[PBEsol] W3Ti [R-3m]: volume of the conventional unit cell (hexagonal axes) = 187.0 Å³, number of atoms in the cell = 12